- YAlSi (Cmcm): revTPSS magnetic moment 0.00 μB per atom
- tetragonal FeNi5Pd2 (I4/mmm): r2SCAN magnetic moment 0.90 μB per atom
- tetragonal NaRuO4 (I41/a): r2SCAN magnetic moment 0.00 μB per atom
- cubic La3Se4 (I-43d): r2SCAN magnetic moment 0.00 μB per atom
- trigonal SrCdO2 (P3m1): r2SCAN magnetic moment 0.00 μB per atom
- cubic Na3Sb (Fm-3m): r2SCAN+rVV10 magnetic moment 0.00 μB per atom
- A15 Mo3Ge: r2SCAN magnetic moment 0.00 μB per atom
- monoclinic Ag3VO4: HSE06 magnetic moment 0.00 μB per atom
- tetragonal CeZn2Al2 (I4/mmm): r2SCAN magnetic moment 0.00 μB per atom
- C22H24Cl2Cu2F2N4O12 (P-1): r2SCAN+rVV10 magnetic moment 0.00 μB per atom
- orthorhombic CoNiInSb (Pmma): rMS-RPBEl magnetic moment 0.23 μB per atom
- tetragonal Ca5InAl2 (I4/mcm): r2SCAN magnetic moment 0.02 μB per atom
- monoclinic CuGeSiP3 (Cm): r2SCAN+rVV10 magnetic moment 0.00 μB per atom
- URh2Si2 (I4/mmm), +1.2% biaxial strain in the (110) plane: PBEsol magnetic moment 0.00 μB per atom
- tetragonal MnPt3Zn4 (I4/mmm): r2SCAN magnetic moment 0.47 μB per atom
- Zr2CAs (P63/mmc): r2SCAN+rVV10 magnetic moment 0.00 μB per atom
- Co3Pd2Ni3 (R3m), (11-20) surface, 3.8 Å film: PBEsol magnetic moment 1.07 μB per atom
- rhombohedral Fe4CoSn2 (R-3m), under an applied pressure of 3 GPa: PBEsol magnetic moment 1.35 μB per atom
- monoclinic InZrI6 (C2): r2SCAN+rVV10 magnetic moment 0.00 μB per atom
- HfAu2Zn, (110) film, about 9 Å thick, with Mn for the outermost Hf: PBEsol magnetic moment 0.57 μB per atom
- L12 HfRh3: rev-vdW-DF2 magnetic moment 0.00 μB per atom
- rhombohedral FeTa3O6F6 (R3m): r2SCAN+U+rVV10 magnetic moment 0.00 μB per atom
- K3MoO4 (P21/c): r2SCAN+U (remark: the magnetic order is undecided) magnetic moment 0.12 μB per atom
- Pd: PBEsol magnetic moment 0.00 μB per atom
- ReVS2Se2 (P-6m2): vdW-DF-cx magnetic moment 0.00 μB per atom
- orthorhombic ZrGe (Cmcm): r2SCAN magnetic moment 0.00 μB per atom
- cubic CsOs2O6 (Fd-3m): rVV10 magnetic moment 0.00 μB per atom
- orthorhombic AcVO3 (Imma): r2SCAN+U magnetic moment 0.00 μB per atom
- cubic La3Au3Sb4 (I-43d): r2SCAN+rVV10 magnetic moment 0.00 μB per atom
- trigonal AgCuRh2O4 (P-3m1): r2SCAN+U magnetic moment 0.00 μB per atom
- trigonal NbV2Se4S2 (P3m1): r2SCAN+rVV10 magnetic moment 0.09 μB per atom
- hexagonal ZrBeSi (P63/mmc): PBEsol magnetic moment 0.00 μB per atom